Q: What does r2SCAN+U give for Li4CrSnO6 in C2?
A: The ⟨μ_spin(Cr)⟩ including induced moments is 2 μB.

Task: estimate the r2SCAN+U result for a neutral oxygen vacancy in perovskite holmium orthochromite (remark: 4f moments left out).
Answer: M_tot(with vacancy) − M_tot(pristine) 0.00 μB

Task: estimate the r2SCAN result for NaSm3SiS7 in P63.
Answer: optical permittivity ε_opt 6.30, ε0 − ε∞ 8.92, refractive index (RI) 2.51, birefringence magnitude 0.020, reflectance in the transparent region below the gap 0.185 and αel 39.0 Å³ per formula unit

Task: estimate the r2SCAN shifted to the HSE06 gap result for trigonal PdCs2TeO6 in P-3m1.
Answer: absorption threshold for vertical transitions at α = 1 μm⁻¹ 4.03 eV, theoretical onset energy in excess of the band gap Eg 0.25 eV, absorption threshold for vertical transitions at α = 10 μm⁻¹ 4.09 eV, direct contribution to the absorption coefficient at 589 nm 0.00 per μm and ideal solar cell efficiency η (thickness L = 0.5 μm, direct absorption) 0.0 %

Q: What does HSE06 give for melilite-type MgSr2Ge2O7?
A: The theoretical lowest direct bandgap is 5.60 eV, the ρ_calc is 4.24 g/cm^3 and the ΔE vs. competing phases is -18 meV/atom.

Q: What does r2SCAN give for cubic AgCu4Zr in F-43m?
A: The Drude plasma energy ħΩ_p is 4.11 eV, the vF,rms is 3.79 ×10⁵ m/s and the ρ·λ is 11.6 ×10⁻¹⁶ Ω m².

Task: estimate the r2SCAN result for monoclinic V2BaTeO8 in P2_1/c.
Answer: average net Bader charge per Ba atom 1.71 e, average net Bader charge per V atom 2.25 e, average net Bader charge per Te atom 2.50 e and average net Bader charge per O atom -1.09 e

Q: What does r2SCAN with HSE06 band edges give for silicon incorporated on the boron sublattice in monoclinic Ga7BN8 in Cm (remark: Its formation energy is below zero at every Fermi level, so either the crystal takes up this defect in bulk, or a competing phase that would limit it isn't listed)?
A: The E(+1/0) - E_VBM is 3.37 eV and the E_CBM - E(+1/0) is 0.03 eV.

Task: estimate the r2SCAN result for cubic Co2Zr4N in Fd-3m.
Answer: stiffness coefficient c11 263 GPa, stiffness coefficient c12 98.3 GPa and stiffness coefficient c44 79.2 GPa

Task: estimate the HSE06 with spin–orbit coupling result for the AlGaN (81.25% Al)/aluminum nitride heterojunction, coherently strained to (10−10)-oriented AlN.
Answer: band offset CBM(AlN) − CBM(Al0.8125Ga0.1875N) 0.324 eV, theoretical energy gap of Al0.8125Ga0.1875N 5.137 eV and theoretical energy gap of AlN 5.635 eV

Task: estimate the r2SCAN+U result for clinopyroxene FeCaGe2O6.
Answer: K0 109 GPa

Task: estimate the r2SCAN+rVV10 result for tetragonal Sn5AuTe4 in I4/mmm.
Answer: reflectance (λ = 450 nm) 68 %, reflectance (λ = 550 nm) 67 %, reflectance (λ = 633 nm) 71 % and reflectance (λ = 650 nm) 72 %